## rhombohedral La3P2 (R-3m)
PBEsol results
unit cell volume (hexagonal axes, 15 atoms): 463.4 Å³

## Ca3HfZr2N6 (C2/m)
PBEsol results
unit cell volume (Z = 2): 309.9 Å³

## KPt2O6 (P-31m)
r2SCAN results
unit cell volume (Z = 1): 140.5 Å³

## orthorhombic TiZrBa2O6 (Amm2)
PBEsol results
unit cell volume: 276.6 Å³
number of formula units Z: 2

## NiVO3 (Cmcm)
MACE-MPA-0 (machine-learned potential) results
unit cell volume: 285.6 Å³
number of formula units Z: 4

## CuInSnS4 (Imma)
MACE-MPA-0 (machine-learned potential) results
unit cell volume (Z = 4): 595.1 Å³
volume per atom: 21.25 Å³

## NbMo3Cu2Al6 (P3m1)
r2SCAN results
unit cell volume: 170.8 Å³
number of atoms in the cell: 12

## β-V2Zn2O7 (C2/m)
SevenNet-0 (machine-learned potential) results
unit cell volume: 278.4 Å³
number of atoms in the cell: 22

## orthorhombic AuCoSi2 (Pmn21)
PBE results
unit cell volume (Z = 2): 114.4 Å³

## tetragonal Tl4RbBr5 (P4/mmm)
r2SCAN+rVV10 results
unit cell volume (10 atoms): 313.2 Å³

## monoclinic Sn2Cd3Se2Te3 (C2/m)
HISS results
unit cell volume: 559.9 Å³
number of formula units Z: 2

## hexagonal Tl2CuMg3Ca3 (P-62m)
r2SCAN results
unit cell volume: 231.8 Å³
number of atoms in the cell: 9
volume per atom: 25.75 Å³